We ran r²SCAN on CaY2CrFe2C6 [Amm2, #38] and found that its energy of formation is -0.20 eV/atom.